Calculated properties

1. hexagonal Ca5As3 in #193: r²SCAN cell volume V (Z = 2) 422.1 Å³
2. KS in P-62m: PBEsol cell volume V 354.9 Å³, number of atoms in the cell 12, volume per atom 29.57 Å³
3. trigonal PbHg2ZnTe4 in #156: HSE06 cell volume V (Z = 1) 290.7 Å³, volume per atom 36.33 Å³
4. ThPa4Co5Sn5 in I-4: r²SCAN cell volume V 648.6 Å³, number of atoms in the cell 30
5. orthorhombic La3AlTe6 in #36: r2SCAN+rVV10 cell volume V 1432 Å³, number of atoms in the cell 40, volume per atom 35.80 Å³
6. orthorhombic TcSb2 in #58: r²SCAN cell volume V 134.6 Å³, number of atoms in the cell 6
7. trigonal Al2OTe2 in #164: r2SCAN+rVV10 cell volume V (Z = 1) 136.0 Å³
8. orthorhombic Ni2Tl3O4 in #70: PBE+U cell volume V (72 atoms) 1182 Å³, volume per atom 16.42 Å³
9. monoclinic ordered Mg0.6Zn0.2Cd0.2 in #8: PET-MAD-S 1.6 (machine-learned potential) cell volume V (10 atoms) 207.3 Å³
10. cubic CuGaC4N4 in #215: r2SCAN+D3(BJ)-ATM cell volume V (Z = 1) 194.8 Å³
11. tetragonal GeInSbS4 in #119: SevenNet-l3i5 (machine-learned potential) cell volume V 323.1 Å³, number of atoms in the cell 14
12. orthorhombic KIr2O2Cl6 in #71: r2SCAN+rVV10 cell volume V 462.7 Å³, number of formula units Z 2
13. C18H14O4S3 in P21: r2SCAN+rVV10 cell volume V (Z = 2) 804.2 Å³, volume per atom 10.31 Å³
14. hexagonal Ba2CaGa6 in #191: r²SCAN cell volume V 239.8 Å³, number of formula units Z 1
15. MnCuAl in P4/nmm: HSE12 cell volume V (6 atoms) 71.35 Å³, volume per atom 11.89 Å³
16. orthorhombic LiVPO5: PBEsol cell volume V 333.7 Å³, number of atoms in the cell 32, volume per atom 10.43 Å³